Computed values

* MgRhIrO$_6$ [P$\bar{3}$1c], 193Ir Mössbauer spectrum: r2SCAN meta-GGA isomer shift at Ir nuclei with respect to a metallic Ir absorber 0.40 mm/s
* Ti$_3$Ir$_2$In$_3$ [P$\bar{6}$2m], 193Ir Mössbauer spectrum: r2SCAN meta-GGA isomer shift at Ir nuclei with respect to a metallic Ir absorber 1.40 mm/s
* BaIr$_2$Si$_2$ [Fddd], 193Ir Mössbauer spectrum: r2SCAN meta-GGA isomer shift at Ir nuclei with respect to a metallic Ir absorber 0.40 mm/s
* CoIr [Pnma], 193Ir Mössbauer spectrum: r2SCAN meta-GGA isomer shift at Ir nuclei with respect to a metallic Ir absorber 0.64 mm/s